Computed values

formula, space group, theory, result
BaCaIn2Cl6, R3, r2SCAN+rVV10, volume of the conventional unit cell (hexagonal axes) 922.2 Å³; number of atoms in the cell 30; volume per atom 30.74 Å³
Hf2Se (dihafnium selenide), P6_3/mmc, r2SCAN, volume of the conventional unit cell 125.3 Å³; number of atoms in the cell 6
TiSi (titanium monosilicide), Fm-3m, r2SCAN, volume of the conventional unit cell (Z = 4) 131.8 Å³
HfTiGe2, Pmn21, PBE, volume of the conventional unit cell (8 atoms) 139.2 Å³
IrPd2NiGe4, Pm, PBEsol, volume of the conventional unit cell (8 atoms) 120.4 Å³
CoBr2 (cobalt dibromide), Pnnm, r2SCAN+rVV10, volume of the conventional unit cell (Z = 2) 139.0 Å³; volume per atom 23.17 Å³
Ba3Ta2Se9, P2_1/c, r2SCAN+rVV10, volume of the conventional unit cell 1594 Å³; number of formula units Z 4; volume per atom 28.46 Å³
Rb2CsKAg4Te4, C2/m, r2SCAN, volume of the conventional unit cell 837.6 Å³; number of formula units Z 2; volume per atom 34.90 Å³
Pb3Sn2ZnS6, C2/m, PBEsol, volume of the conventional unit cell (Z = 2) 563.2 Å³
Y2SbAs, P4/mmm, LDA, volume of the conventional unit cell 102.6 Å³; number of formula units Z 1
Mg2BeAl3, P6_3/mmc, r2SCAN, volume of the conventional unit cell (Z = 2) 200.0 Å³; volume per atom 16.67 Å³
Sc5Pt4Si, P4/mmm, r2SCAN, volume of the conventional unit cell (10 atoms) 178.6 Å³
CaVC, Pnma, r2SCAN, volume of the conventional unit cell (12 atoms) 225.1 Å³; volume per atom 18.76 Å³
NaBa2AcTe4, P2/m, r2SCAN+rVV10, volume of the conventional unit cell (8 atoms) 318.3 Å³; volume per atom 39.79 Å³
cubic calcium titanium trioxide, Pm-3m, PBE, volume of the conventional unit cell 58.31 Å³; number of formula units Z 1
K2NiF4-type distrontium titanate, -, vdW-DF-cx, volume of the conventional unit cell 189.8 Å³; number of atoms in the cell 14
Ca3Mo2O9, C2/c, HSE06, volume of the conventional unit cell (Z = 4) 675.4 Å³
CaSe2, I4/mcm, PET-MAD-S 1.6 (machine-learned potential), volume of the conventional unit cell (12 atoms) 294.4 Å³
Heusler Rh2MnSn, Fm-3m, RPBE, volume of the conventional unit cell (Z = 4) 254.1 Å³; volume per atom 15.88 Å³
YPt4Ag, F-43m, MS-B86bl, volume of the conventional unit cell 419.7 Å³; number of formula units Z 4
TlRbSn2O3, R-3m, PBEsol, "volume of the conventional unit cell (hexagonal axes, 21 atoms) 462.2 Å³; volume per atom 22.01 Å³"
Li2BaGe, Pmmn, PBE, volume of the conventional unit cell 202.4 Å³; number of formula units Z 2
Bi2WO6, Aea2, r2SCAN+rVV10, volume of the conventional unit cell 490.3 Å³; number of formula units Z 4; volume per atom 13.62 Å³
Cd3Se2Te, Cmc2_1, SevenNet-l3i5+D3(BJ) (machine-learned potential), volume of the conventional unit cell (Z = 4) 735.3 Å³
Hf4InGaO2, P-6m2, r2SCAN, volume of the conventional unit cell 127.4 Å³; number of formula units Z 1
NaTi2VSe4, P-3m1, r2SCAN+rVV10, volume of the conventional unit cell 158.5 Å³; number of formula units Z 1
Cr5F13, P-1, r2SCAN+U, volume of the conventional unit cell 455.4 Å³; number of formula units Z 2
Co3Pd2Si5, P4/mmm, r2SCAN, volume of the conventional unit cell 117.6 Å³; number of formula units Z 1
CdPd6Au, P4/mmm, PBEsol, volume of the conventional unit cell (8 atoms) 122.4 Å³
HfZr2TiN4, C2, PBE, volume of the conventional unit cell 366.1 Å³; number of atoms in the cell 32; volume per atom 11.44 Å³
KH2PO2, C2/c, PBE, volume of the conventional unit cell 371.8 Å³; number of atoms in the cell 24
SrVO3Cl, Pnma, r2SCAN, volume of the conventional unit cell (24 atoms) 369.8 Å³